Calculated properties

At the r²SCAN level, antiperovskite Mn3NZn in Pm-3m, no. 221 shows a unit cell volume of 61.30 Å³, a number of atoms in the cell of 5 and a volume per atom of 12.26 Å³.
According to PET-OMat-S (machine-learned potential), CrC2 in P6422 has a cell volume V of 64.83 Å³ and a number of formula units Z of 3.
According to r2SCAN+rVV10, CeSe3TlZn in Cmcm, no. 63 has a cell volume (Z = 4) of 677.0 Å³.
According to r2SCAN+U, O6Rb2TaU in Fm-3m, no. 225 has a cell volume V of 586.4 Å³, a number of atoms in the cell of 40 and a volume per atom of 14.66 Å³.
At the r²SCAN level, NbSbTi in Pnma, no. 62 shows a unit cell volume of 231.0 Å³ and a number of formula units Z of 4.
According to PBE, NaLi2CuHfSe4 in P-42m has a unit-cell volume (9 atoms) of 240.6 Å³ and a volume per atom of 26.73 Å³.
At the r²SCAN level, In3GaBNP4 in Cm shows a cell volume V of 383.5 Å³ and a number of atoms in the cell of 20.
According to r²SCAN, LiPdGaH6 in P-31c has a volume of the conventional unit cell (18 atoms) of 150.7 Å³.
At the r2SCAN+rVV10 level, BaCa2O3 in Immm, no. 71 shows a unit cell volume (12 atoms) of 193.8 Å³.
At the r²SCAN level, Ba2YF8 in C2/m shows a unit cell volume of 333.5 Å³ and a number of atoms in the cell of 22.
At the LDA level, CdSe2Zn in R3m, no. 160 shows a unit cell volume (hexagonal axes) of 300.0 Å³, a number of formula units Z of 3 and a volume per atom of 25.00 Å³.
At the CHGNet 0.3.0 (machine-learned potential) level, Mg3NiO4 in Pm-3m, no. 221 (remark: not the ground state) shows a unit cell volume (8 atoms) of 76.16 Å³ and a volume per atom of 9.520 Å³.
According to optPBE-vdW, FeKO6Pb2 in R3, no. 146 (remark: not the ground state) has a cell volume V (hexagonal axes, 30 atoms) of 450.6 Å³.
According to r²SCAN, V10Pb3Si3 in P-62m has a cell volume (16 atoms) of 248.4 Å³.
At the r²SCAN level, Ca2Ge3Zn6 in P-62m, no. 189 shows a volume of the unit cell (Z = 1) of 204.9 Å³ and a volume per atom of 18.63 Å³.
According to PET-MAD-S 1.6+D3(BJ) (machine-learned potential), HfSe4Zr in P2_1/m, no. 11 has a unit cell volume (12 atoms) of 273.2 Å³ and a volume per atom of 22.76 Å³.
According to PBEsol, N4TiZr3 in Pmmm, no. 47 has a cell volume of 89.88 Å³, a number of formula units Z of 1 and a volume per atom of 11.23 Å³.
At the PBEsol level, CuGeNiSr in R3m, no. 160 shows a conventional cell volume (hexagonal axes, Z = 3) of 231.1 Å³.
According to PBEsol, Ca2O3S3Ti2 in Fmm2, no. 42 has a unit cell volume (Z = 4) of 623.1 Å³.
At the WC level, GaS in I4/mmm, no. 139 shows a unit cell volume of 140.2 Å³, a number of atoms in the cell of 8 and a volume per atom of 17.53 Å³.
According to AM05, Al2Ru4TaTi in P4/mmm, no. 123 has a unit-cell volume (Z = 1) of 111.7 Å³.
At the LDA level, CoHf3Sb2Sc3 in P-62m, no. 189 shows a cell volume of 179.9 Å³ and a number of formula units Z of 1.
At the PBE level, N2NbTa in P-6m2, no. 187 shows a cell volume of 43.75 Å³ and a number of formula units Z of 1.
According to HISS, CLu3 in Immm, no. 71 has a conventional cell volume of 187.7 Å³ and a number of formula units Z of 2.
According to SevenNet-l3i5 (machine-learned potential), Y9Al3SO2 in P-3m1 has a cell volume of 335.5 Å³ and a number of atoms in the cell of 15.
At the PBEsol level, rutile MoO2 shows a unit cell volume (6 atoms) of 65.06 Å³ and a volume per atom of 10.84 Å³.
According to vdW-DF-cx, FePt2Mn in Pmmm (remark: not the ground state) has a conventional cell volume of 56.14 Å³ and a number of atoms in the cell of 4.
According to PBEsol, Ag has a unit cell volume of 66.63 Å³ and a number of atoms in the cell of 4.
According to HSEsol, Cu3STaTe3 in R3m, no. 160 has a unit-cell volume (hexagonal axes) of 590.6 Å³, a number of atoms in the cell of 24 and a volume per atom of 24.61 Å³.
According to r2SCAN+rVV10, Sn3Se2 in I4/mmm has a unit cell volume of 270.7 Å³ and a number of formula units Z of 2.
At the MACE-MPA-0 (machine-learned potential) level, rhombohedral GeTe shows a volume of the unit cell (hexagonal axes) of 171.5 Å³, a number of atoms in the cell of 6 and a volume per atom of 28.59 Å³.
At the r²SCAN level, CdO4Zn3 in Amm2, no. 38 shows a unit cell volume (16 atoms) of 216.3 Å³ and a volume per atom of 13.52 Å³.